Calculated properties

We ran MACE-MPA-0 (machine-learned potential) on SrCu2In5 (C2/m) and found that its unit cell volume (16 atoms) is 379.0 Å³.
When LiMgPtSn (F-43m) is calculated with r2SCAN, the conventional cell volume (Z = 4) is 266.9 Å³ and the volume per atom is 16.68 Å³.
We ran r2SCAN on Sc2Au3 (I4/mmm) and found that its unit cell volume is 187.8 Å³ and its number of formula units Z is 2.
When Cs4Sb2IBr2Cl9 (P4/mmm) is calculated with HSEsol, the unit cell volume (36 atoms) is 1206 Å³ and the volume per atom is 33.49 Å³.
We ran PBEsol on PbCdSn2Se4 (Pmmm) and found that its volume of the unit cell is 206.3 Å³ and its number of formula units Z is 1.
When Ba2GdTaO6 (barium gadolinium tantalate) (C2/m) is calculated with r2SCAN, the unit cell volume is 307.6 Å³, the number of formula units Z is 2 and the volume per atom is 15.38 Å³.
When Hf3Mn2In (P4/mmm) is calculated with r2SCAN, the unit-cell volume (Z = 1) is 105.9 Å³.
We ran LDA on Ni2AgAu (P2/m) and found that its conventional cell volume is 53.41 Å³ and its number of formula units Z is 1.
We ran r2SCAN on Y3MoO6 (R-3) (remark: doubtful: a missing or small moment may come from starting with too little spin, or none) and found that its unit cell volume (hexagonal axes, 60 atoms) is 789.9 Å³.
We ran r2SCAN+rVV10 on Li2PbBi (Fm-3m) and found that its cell volume is 361.8 Å³ and its number of formula units Z is 4.
We ran r2SCAN on CaLaAgSi3 (Fmmm) and found that its conventional cell volume is 1064 Å³ and its number of formula units Z is 8.
When Mn3As2 (Cmc2_1) is calculated with r2SCAN, the unit cell volume (40 atoms) is 686.0 Å³ and the volume per atom is 17.15 Å³.